First-principles data

K2NbOBr5 (space group Imm2) was studied in a switching path (energies and Berry phases in r²SCAN+rVV10), where its intrinsic ferroelectric switching field Esw equals 9.8 MV/cm.
Li3YF6 (space group Pmn21, orthorhombic) was studied in a switching path (energies and Berry phases in r²SCAN), where its intrinsic ferroelectric switching field Esw equals 25.4 MV/cm.
lanthanum diarsenide (space group Cc, monoclinic) was studied in a switching path (energies and Berry phases in r²SCAN+rVV10), where its intrinsic ferroelectric switching field Esw equals 29.4 MV/cm.
metatitanic acid (space group Amm2, orthorhombic) was studied in a switching path (energies and Berry phases in r²SCAN+D4), where its intrinsic ferroelectric switching field Esw equals 16.3 MV/cm.